compound & space group & measured & functional & result \\
\hline
CoNi2InSb & P-6m2, no. 187 & - & PBEsol+DMFT & γ 17.180 mJ/(mol K²) \\
BaTi4Cu2 & Cmmm, no. 65 & - & PET-OMat, harmonic, at constant volume, on a structure that the potential relaxed and DFT didn't & harmonic heat capacity at 298 K by a learned potential 164.5 J/(mol K) \\
Sc5IrPt4 & P4/mmm, no. 123 & - & DFT (r2SCAN) & E above hull 17 meV/atom; atomization energy per atom 6.26 eV atom⁻¹; N(E_F) 0.49 per eV per atom; unrenormalized Sommerfeld coefficient γ_0 11.5 mJ/(mol K²); ρ 11.37 g/cc; DFT+SOC formation energy -1.240 eV atom⁻¹ \\
TaNbCN & P63mc, no. 186 & - & PBEsol+DMFT & γ 2.656 mJ/(mol K²) \\
IrPdHf2 & Fm-3m, no. 225 & - & PBEsol+DMFT & γ 7.340 mJ/(mol K²) \\
TiTaVIr & F-43m, no. 216 & - & DFT (r2SCAN) & E above hull 55 meV/atom; atomization energy per atom 6.67 eV atom⁻¹; N(E_F) 0.59 per eV per atom; unrenormalized Sommerfeld coefficient γ_0 5.52 mJ/(mol K²); ρ 12.8 g/cc; DFT+SOC formation energy -0.569 eV atom⁻¹ \\
molybdenum hemicarbide (Mo2C) & Pnnm, no. 58 & Mo2C (phase not stated): heat capacity = 14.1 cal/(mol K) (298 K) & DFT (r2SCAN) & C_V at 50 K 9.6 J/(mol K); C_V at 100 K 29.7 J/(mol K); C_V at 200 K 48.9 J/(mol K); C_V at 298 K 59.1 J/(mol K); C_V at 600 K 69.9 J/(mol K); C_V at 1000 K 72.9 J/(mol K) \\
Y3HfFe8 & R3m, no. 160 & - & DFT (r2SCAN) & E above hull 55 meV/atom; atomization energy per atom 4.69 eV atom⁻¹; N(E_F) 0.62 per eV per atom; unrenormalized Sommerfeld coefficient γ_0 17.4 mJ/(mol K²); ρ 7.71 g/cc; DFT+SOC formation energy -0.021 eV atom⁻¹ \\
Sr2Ca6RhAg & Fm-3m & - & DFT (r2SCAN) & E above hull 24 meV/atom; atomization energy per atom 2.61 eV atom⁻¹; N(E_F) 0.53 per eV per atom; unrenormalized Sommerfeld coefficient γ_0 12.5 mJ/(mol K²); ρ 2.67 g/cc \\
YPtGa3 & I4mm & - & DFT (r2SCAN) & E above hull 13 meV/atom; atomization energy per atom 4.49 eV atom⁻¹; N(E_F) 0.38 per eV per atom; unrenormalized Sommerfeld coefficient γ_0 4.45 mJ/(mol K²); ρ 8.73 g/cc; DFT+SOC formation energy -0.820 eV atom⁻¹ \\
thallium fluorosilicate (Tl2SiF6) & Fm-3m, no. 225 & - & DFT (r2SCAN) & phonon entropy S_ph(50 K) 68.4 J/(mol K); phonon entropy S_ph(100 K) 132.3 J/(mol K); phonon entropy S_ph(200 K) 221.4 J/(mol K); phonon entropy S_ph(298 K) 288.0 J/(mol K); phonon entropy S_ph(600 K) 427.5 J/(mol K); phonon entropy S_ph(1000 K) 537.3 J/(mol K) \\
Fe2IrAl3 & P4/mmm, no. 123 & - & PBEsol+DMFT & γ 27.684 mJ/(mol K²) \\
Ni2ZnAl & P4/mmm, no. 123 & - & DFT (r2SCAN) & E above hull 14 meV/atom; atomization energy per atom 4.05 eV atom⁻¹; N(E_F) 0.52 per eV per atom; unrenormalized Sommerfeld coefficient γ_0 4.84 mJ/(mol K²); ρ 7.47 g/cc \\
ZrTiCS & P63mc & - & DFT (r2SCAN) & E above hull 33 meV/atom; atomization energy per atom 6.69 eV atom⁻¹; N(E_F) 0.22 per eV per atom; unrenormalized Sommerfeld coefficient γ_0 2.08 mJ/(mol K²); ρ 5.43 g/cc \\
NiCu & C2/m, no. 12 & - & DFT (r2SCAN) & E above hull 65 meV/atom; atomization energy per atom 4.21 eV atom⁻¹; N(E_F) 0.60 per eV per atom; unrenormalized Sommerfeld coefficient γ_0 2.82 mJ/(mol K²); ρ 9.30 g/cc \\
Zr5In3 & Fmmm, no. 69 & - & DFT (r2SCAN) & E above hull 66 meV/atom; atomization energy per atom 4.76 eV atom⁻¹; N(E_F) 0.81 per eV per atom; unrenormalized Sommerfeld coefficient γ_0 15.20 mJ/(mol K²); ρ 7.44 g/cc \\